* monoclinic Sn2GeZnO4 (space group Pm): rVV10 cell volume V 140.1 Å³, number of atoms in the cell 8, volume per atom 17.51 Å³
* rhombohedral Sr-Cu-Ga compound Sr2CuGa (space group R3m): DFT-PBEsol cell volume V (hexagonal axes, 12 atoms) 386.3 Å³, volume per atom 32.19 Å³
* orthorhombic PdPt5Ge3 (palladium platinum germanide) (space group Amm2): PET-OMAD-S (machine-learned potential) cell volume V (Z = 2) 271.1 Å³
* orthorhombic Cu3VSe2S2 (space group Cmm2): r2SCANh cell volume V 331.4 Å³, number of atoms in the cell 16